Simulation summary

| crystal | space group | theory | volume [Å³ per atom] |
|---|---|---|---|
| MgSn2 | P-62m, no. 189 | LDA | 23.8 |